First-principles data

According to LDA, half-Heusler RhTiSb (#216) has a unit-cell volume of 218.3 Å³, a number of formula units Z of 4 and a volume per atom of 18.19 Å³.